formula  symmetry  theory  result
tetragonal AlTaVO$_{6}$  #102  r2SCAN+U  electrons per atom (filled shells, O 2p) 5.0; band centre from the valence band top (filled shells, O 2p) -3.39 eV
orthorhombic Rb$_{2}$Pt$_{3}$S$_{4}$  #69  r2SCAN+rVV10  electrons per atom (filled shells, Rb 4p) 6.0; band centre from the valence band top (filled shells, Rb 4p) -11.51 eV; electrons per atom (filled shells, Pt 5d) 8.7; band centre from the valence band top (filled shells, Pt 5d) -2.85 eV; electrons per atom (filled shells, S 3p) 4.6; band centre from the valence band top (filled shells, S 3p) -3.83 eV
monoclinic Rb$_{4}$KReO$_{6}$  #12  r2SCAN  electrons per atom (filled shells, Rb 4p) 5.9; band centre from the valence band top (filled shells, Rb 4p) -9.96 eV; electrons per atom (filled shells, K 3p) 6.0; band centre from the valence band top (filled shells, K 3p) -12.86 eV; electrons per atom (filled shells, Re 5d) 3.8; band centre from the valence band top (filled shells, Re 5d) -4.18 eV
orthorhombic Y$_{2}$BiWO$_{8}$  #65  r2SCAN  electrons per atom (filled shells, Y 4d) 1.1; band centre from the Fermi level (filled shells, Y 4d) -3.39 eV; electrons per atom (filled shells, Bi 6s) 1.5; band centre from the Fermi level (filled shells, Bi 6s) -8.78 eV; electrons per atom (filled shells, Bi 6p) 1.1; band centre from the Fermi level (filled shells, Bi 6p) -4.60 eV